{"formula": "Mg4Pt2PdAg", "sg": "R-3m", "xc": "HSE06", "calculated electronic band gap [eV]": 0.0}
{"formula": "Mg6PdCu2", "sg": "#71", "xc": "r2SCAN", "reflectance (λ = 450 nm) [%]": 76, "reflectance (λ = 550 nm) [%]": 80, "reflectance (λ = 633 nm) [%]": 82, "reflectance (λ = 650 nm) [%]": 82}
{"formula": "PrNiSbO6", "sg": "#149", "xc": "r2SCAN", "average volume per atom [Å^3/atom]": 13}
{"formula": "τ-Ni20AlB14 (111) surface", "case": "terminated by B over 3 Ni", "xc": "r2SCAN", "Δz of surface B (positive away from the slab center) [Å]": -0.06}
{"formula": "SnO2(101) covered by CuAu(101)", "xc": "r²SCAN+rVV10 with HSE06 band edges", "Schottky barrier to the conduction band [eV]": 0.03}
{"formula": "Ca2CoWO6", "sg": "#14", "case": "temperature: 600 K", "xc": "r²SCAN+U", "lattice component of thermal conductivity (κl) [W m⁻¹ K⁻¹]": 2.6, "isotopically pure lattice thermal conductivity [W m⁻¹ K⁻¹]": 2.6, "κ_lat (grain size 100 nm) [W m⁻¹ K⁻¹]": 2.3, "lattice thermal diffusivity αL [mm²/s]": 0.78, "constant-volume heat capacity [MJ/(m³ K)]": 3.31, "heat-capacity-weighted anharmonic linewidth-to-frequency ratio in percent": 5.3}
{"formula": "NbMnB3", "sg": "Cmcm", "xc": "r²SCAN+SOC", "niobium orbital moment m_orb for S ∥ c [Bohr magnetons]": -0.004, "orbital moment per Nb atom (M ∥ a) [Bohr magnetons]": -0.004}
{"formula": "a-O0.6667Zr0.3333", "case": "P substituting for O, avg. over sites", "xc": "r2SCAN", "remark": "the same calculation in HSE06 failed its lab check; a learned potential made the glass", "(0/+) donor level above the valence band [eV]": 3.10, "(-/0) acceptor level above the valence band [eV]": 2.18, "(-/+) transition level above the valence band [eV]": 2.64}